Calculated properties

Formula & Symmetry & Functional & Result \\
\hline
C12H9BrN4O & #2 & r²SCAN+rVV10 & electrons per atom (filled shells, N 2p) 3.4; band centre from the valence band top (filled shells, N 2p) -4.68 eV; electrons per atom (filled shells, Br 4p) 5.0; band centre from the valence band top (filled shells, Br 4p) -2.58 eV \\
Cs6MgBr8 & Fm-3m & r²SCAN+rVV10 & electrons per atom (filled shells, Cs 5p) 6.0; band centre from the valence band top (filled shells, Cs 5p) -6.59 eV; electrons per atom (filled shells, Br 4p) 5.8; band centre from the valence band top (filled shells, Br 4p) -0.67 eV \\
CaCrGe2O6 & #14 & r²SCAN+U & electrons per atom (filled shells, O 2p) 5.1; band centre from the valence band top (filled shells, O 2p) -5.37 eV \\
Na10EuSn12 & #217 & DFT (r2SCAN) & electrons per atom (filled shells, Eu 5d) 1.8; band centre from the valence band top (filled shells, Eu 5d) -3.09 eV; electrons per atom (filled shells, Eu 4f) 6.9; band centre from the valence band top (filled shells, Eu 4f) -0.03 eV; electrons per atom (filled shells, Sn 5s) 1.5; band centre from the valence band top (filled shells, Sn 5s) -6.76 eV \\
Ba2NiUS5 & #36 & r²SCAN+rVV10 & electrons per atom (filled shells, Ba 5p) 6.0; band centre from the Fermi level (filled shells, Ba 5p) -12.96 eV; electrons per atom (filled shells, Ni 3d) 8.5; band centre from the Fermi level (filled shells, Ni 3d) -2.86 eV; electrons per atom (filled shells, U 6d) 2.5; electrons per atom (filled shells, U 5f) 2.9 \\
Cu3NiCr8S16 & R3m & DFT (r2SCAN) & electrons per atom (filled shells, S 3p) 4.7; band centre from the Fermi level (filled shells, S 3p) -3.39 eV \\
PrCoSi & #129 & DFT (r2SCAN) & electrons per atom (filled shells, Pr 5d) 2.4; band centre from the Fermi level (filled shells, Pr 5d) -2.02 eV; electrons per atom (filled shells, Co 3d) 7.9; band centre from the Fermi level (filled shells, Co 3d) -2.09 eV; electrons per atom (filled shells, Si 3p) 3.0; band centre from the Fermi level (filled shells, Si 3p) -3.03 eV \\
NiFeTa4O12 & #65 & r²SCAN+U & electrons per atom (filled shells, Ni 3d) 8.2; band centre from the valence band top (filled shells, Ni 3d) -3.81 eV; electrons per atom (filled shells, Fe 3d) 6.1; band centre from the valence band top (filled shells, Fe 3d) -3.31 eV; electrons per atom (filled shells, Ta 5d) 2.3; band centre from the valence band top (filled shells, Ta 5d) -5.44 eV \\
RhPd3Cu12 & #123 & DFT (r2SCAN) & electrons per atom (filled shells, Rh 4d) 8.7; band centre from the Fermi level (filled shells, Rh 4d) -2.09 eV; electrons per atom (filled shells, Pd 4d) 9.5; band centre from the Fermi level (filled shells, Pd 4d) -2.98 eV; electrons per atom (filled shells, Cu 3d) 9.8; band centre from the Fermi level (filled shells, Cu 3d) -2.53 eV \\
V5WRu4 & #123 & DFT (r2SCAN) & electrons per atom (filled shells, V 3d) 3.8; band centre from the Fermi level (filled shells, V 3d) -2.61 eV; electrons per atom (filled shells, W 5d) 5.1; band centre from the Fermi level (filled shells, W 5d) -2.77 eV; electrons per atom (filled shells, Ru 4d) 7.3; band centre from the Fermi level (filled shells, Ru 4d) -3.52 eV \\
SrAu2GaSn & #129 & DFT (r2SCAN) & electrons per atom (filled shells, Au 5d) 9.6; band centre from the Fermi level (filled shells, Au 5d) -5.05 eV; electrons per atom (filled shells, Ga 4s) 1.5; band centre from the Fermi level (filled shells, Ga 4s) -6.61 eV; electrons per atom (filled shells, Ga 4p) 2.6; band centre from the Fermi level (filled shells, Ga 4p) -3.06 eV \\
KCaRhCl6 & #163 & r²SCAN+rVV10 & electrons per atom (filled shells, K 3p) 6.0; band centre from the valence band top (filled shells, K 3p) -11.99 eV; electrons per atom (filled shells, Rh 4d) 7.6; band centre from the valence band top (filled shells, Rh 4d) -1.90 eV; electrons per atom (filled shells, Cl 3p) 5.5; band centre from the valence band top (filled shells, Cl 3p) -2.34 eV \\